Simulation summary

PBEsol+DMFT predicts that Ba3Ni in Cmmm has an electronic heat capacity coefficient γ of 8.472 mJ/(mol K²).